First-principles data

Formula; Symmetry; Case; Theory; Mean lattice thermal conductivity in r2SCAN at 300 K [W/(m K)]; Lattice thermal conductivity in its worst direction at 300 K by the Boltzmann equation in r2SCAN [W/(m K)]; Mean width of the phonons, as a share of their frequency, at 300 K by the Boltzmann equation in r2SCAN [%]; Share of the lattice thermal conductivity that is tunnelling between modes at 300 K by the Boltzmann equation in r2SCAN [%]
LiBO2; I-42d; temperature: 300; Boltzmann equation in r2SCAN; 35.3; 33.99; 0.79; 1.34